Computed values

SrBiSbO₆ (P312, No. 149) by QSGW with the vertex -> Eg (QSGW with vertex corrections) 4.50 eV, Eg^dir (QSGW + vertex) 4.63 eV